DFT results

Cu2ZnGeSe4 (copper zinc germanium selenide) [I-4, tetragonal] by optB88-vdW → unit cell volume 361.1 Å³, number of formula units Z 2